Cs3Ac2US6 (C2/m)
functional: r²SCAN+rVV10
convex hull distance ΔE_hull: 10 meV atom⁻¹
cohesive energy of the solid: 4.91 eV per atom
calculated density: 5.34 g cm⁻³
SOC-corrected formation energy: -2.026 eV per atom

Bi2(SO4)3 (C2/c)
functional: r2SCAN
convex hull distance ΔE_hull: 32 meV atom⁻¹
cohesive energy of the solid: 4.23 eV per atom
calculated density: 4.01 g cm⁻³
SOC-corrected formation energy: -1.367 eV per atom
experiment: Bi2(SO4)3 (phase not stated): density = 5.08 g/cm³, formation enthalpy = -2544.3 kJ/mol (298 K)